Simulation summary

BeHgZn2Se4 (R3m) by DFT (PBEsol) → volume of the unit cell (hexagonal axes, Z = 3) 539.9 Å³
Pd$_2$AgAs (palladium silver arsenide) (Fm$\bar{3}$m, no. 225) by DFT (r2SCAN) → volume of the unit cell 253.7 Å³, number of formula units Z 4
Fe$_3$AlB (iron aluminum boride) (Pm$\bar{3}$m, no. 221) by PET-OMat-S (machine-learned potential) → volume of the unit cell (5 atoms) 55.07 Å³
ordered Al$_{0.25}$Ga$_{0.75}$P (P$\bar{4}$3m, no. 215) by PET-OMAD-S+D3(BJ) (machine-learned potential) → volume of the unit cell (8 atoms) 157.2 Å³, volume per atom 19.65 Å³